Crystal  Space group  Case  Theory  Surface ionization energy [eV]
WAlO4  C2/m  (110) surface, 9.7 Å film  r²SCAN  5.6